Calculated properties

Within DFT-r2SCAN, the 237Np Mössbauer spectrum of monoclinic Tl2AgNpBr8 (P2/m) is found to have a Np isomer shift relative to NpAl2 of -1 mm/s.
Within DFT-r2SCAN, the 237Np Mössbauer spectrum of cubic Ra2MnNpO6 (Fm-3m) is found to have a Np isomer shift relative to NpAl2 of -55 mm/s and a Np Mössbauer quadrupole coupling constant e²qQ of 0.00 mm/s.
Within DFT-r2SCAN, the 237Np Mössbauer spectrum of tetragonal Rb2PtNpO6 (I4/mmm) is found to have a Np isomer shift relative to NpAl2 of -68 mm/s.